DFT results

compound  symmetry  method  remark  result
inverse Heusler CoMn2Ge  No. 216  DFT-r2SCAN  doubtful: the run may have ended in a false, metastable or unconverged electronic or spin state  unit cell volume (Z = 4) 210.7 Å³
Hf3ZnO  Cmcm  DFT-HSE06  -  unit cell volume 327.2 Å³; number of formula units Z 4